Crystal  Symmetry  Functional  Energy of formation [eV per atom]
Cd4SnSe5  I4/mmm  DFT (r2SCAN)  -0.60
RbP₁₁  P2₁/m  r2SCAN+rVV10  -0.16
Cm2O2Se  P-3m1  DFT (r2SCAN)  -3.19
Cu₂NiF₈  P2₁/c  r2SCAN+U  -1.68